BaAuSi (space group P-6m2); GGA-PBEsol; heat of formation: -0.62 eV per atom
LiMg6InO8 (space group P4/mmm); r²SCAN; heat of formation: -2.69 eV per atom
Sr<sub>5</sub>(PO<sub>4</sub>)<sub>3</sub>Br (space group P6<sub>3</sub>/m); r²SCAN; heat of formation: -3.13 eV per atom
Sr<sub>3</sub>Ga<sub>4</sub>Ge<sub>2</sub> (space group C2/m); r²SCAN; heat of formation: -0.64 eV per atom
Ti<sub>6</sub>CoGa<sub>2</sub> (space group P-62m); GGA-PBEsol; heat of formation: -0.40 eV per atom
Li<sub>3</sub>Ni<sub>2</sub>Co<sub>2</sub>O<sub>8</sub> (space group P-1); r2SCAN+U; heat of formation: -1.42 eV per atom
WMo<sub>2</sub>TiSe<sub>8</sub> (space group P3m1); HSE06+D3(BJ); heat of formation: -0.81 eV per atom
magnesium telluride (space group Pmmn); r2SCAN+rVV10; heat of formation: -0.95 eV per atom [measured: MgTe (phase not stated): formation enthalpy = -209.3 kJ/mol (298.15 K)]
TiFe<sub>3</sub> (space group Pm-3m); MS-B86bl (remark: doubtful); heat of formation: -0.08 eV per atom
Co<sub>2</sub>Ni<sub>4</sub>Pt<sub>3</sub> (space group C2/m); r²SCAN; heat of formation: -0.09 eV per atom
Hg<sub>5</sub>ZnSe<sub>5</sub>Te (space group Pmm2); PET-OMAD-S (machine-learned potential); heat of formation: -0.24 eV per atom
Pu2BrCl4 (space group R-3m); r2SCAN+rVV10; heat of formation: -2.33 eV per atom
CsBi<sub>3</sub>Se<sub>5</sub> (space group Pnma); GGA-PBEsol; heat of formation: -0.58 eV per atom
Sr<sub>3</sub>Hg<sub>2</sub>Sn<sub>2</sub> (space group Immm); OFR2 (remark: doubtful: it includes the strain energy of another functional's geometry); heat of formation: -0.60 eV per atom
Hf2FeCu3Al2 (space group P3m1); r²SCAN; heat of formation: -0.28 eV per atom
PbInAsSe (space group R3m); SevenNet-0 (machine-learned potential); heat of formation: -0.31 eV per atom